[r2SCAN+rVV10] PbGa2I6 (space group R3, No. 146): energy above hull = 0.0 meV/atom, cohesive energy = 2.59 eV/atom, density = 5.06 g/cm³, formation energy with spin-orbit coupling = -0.568 eV/atom
[r²SCAN] Ba3ScB9O18 (space group P63/m): energy above hull = 1 meV/atom, cohesive energy = 6.70 eV/atom, density = 3.83 g/cm³
[r2SCAN+U] Sr16V12O39 (space group P1): energy above hull = 0.0 meV/atom, density = 5.24 g/cm³
[r²SCAN] Cs2LiPuF6 (space group Fm-3m, No. 225): energy above hull = 54 meV/atom, cohesive energy = 4.58 eV/atom, density = 5.90 g/cm³, formation energy with spin-orbit coupling = -3.416 eV/atom